DFT results

We ran r2SCAN meta-GGA on Sc5Co2In4 intermetallic (No. 55) and found that its number of 3d electrons per scandium atom in filled states is 1.9, its band center ε_3d − EF of occupied Sc states is -1.60 eV, its number of 3d electrons per cobalt atom in filled states is 7.9, its band center ε_3d − EF of occupied Co states is -1.63 eV, its number of 5s electrons per indium atom in filled states is 1.2 and its band center ε_5s − EF of occupied In states is -5.95 eV.
We ran r2SCAN+rVV10 on C8H2Ag5N5O9 (No. 2) and found that its elastic constant C44 is 36.6 GPa, its elastic constant C55 is 8.6 GPa, its elastic constant C66 is 10.8 GPa, its elastic constant C14 is -1.5 GPa, its elastic constant C15 is 0.5 GPa and its elastic constant C16 is 3.3 GPa.
When sodium rhodium chloride (Na3RhCl6) (No. 163) is calculated with HSE06 hybrid DFT, the high-frequency dielectric constant is 2.86, the refractive index is 1.69, the optical anisotropy Δn is 0.025, the sub-bandgap reflectance is 0.066 and the electronic polarizability volume is 22.0 Å³ per formula unit.
We ran r2SCAN meta-GGA on HfRhZn11 intermetallic (No. 12) and found that its number of 5d electrons per hafnium atom in filled states is 3.7, its band center ε_5d − EF of occupied Hf states is -2.08 eV, its number of 4d electrons per rhodium atom in filled states is 8.8, its band center ε_4d − EF of occupied Rh states is -2.69 eV, its number of 3d electrons per zinc atom in filled states is 10 and its band center ε_3d − EF of occupied Zn states is -7.74 eV.
When Ba6As2PCl3 (C2/m) is calculated with r2SCAN+rVV10, the ΔE(VB1–VB2) is 0.00 eV.
When antifluorite Li2Te (Fm-3m) (temperature: 300, grain: 20, mass of: Te, mass: 32.1) is calculated with Boltzmann equation in the hybrid HSE06, with Te's mass set to 32.1, the average κL at 300 K (HSE06 BTE, one element's mass modified) is 8.71 W/(m K), the maximum directional κ_lat at T = 300 K from the phonon BTE with HSE06 force constants and an artificial mass for one element is 8.71 W/(m K), the smallest principal value of the HSE06 BTE lattice thermal conductivity tensor at 300 K with the mass of one element artificially altered is 8.71 W/(m K), the lattice thermal conductivity anisotropy ratio κ_max/κ_min at 300 K (BTE, HSE06, one element's mass changed) is 1.00, the average isotopically pure lattice thermal conductivity at 300 K (BTE, HSE06, atomic mass of one element changed) is 8.94 W/(m K) and the mean relative phonon linewidth at 300 K (BTE, HSE06, one element's mass changed) is 1.81 %.
We ran r2SCAN meta-GGA on LaAuSn intermetallic (No. 194) and found that its unscreened free-electron (Drude) plasma energy is 1.64 eV, its smallest principal value of unscreened ħω_p is 0.94 eV, its lowest bulk plasmon energy is 11.94 eV, its solar energy absorption of an opaque layer is 48 %, its light transmittance τv of a 10 nm layer is 31 % and its bandwidth of hyperbolic dispersion is 0.00 eV.
We ran r2SCAN+rVV10 on a film of AlGaN2(100) [wurtzite (11-20)] on BaSnF6(10-10) and found that its work of separation is 1.59 J/m^2, its shortest interfacial contact distance is 1.72 Å and its interface dipole (ID) is 1.31 eV.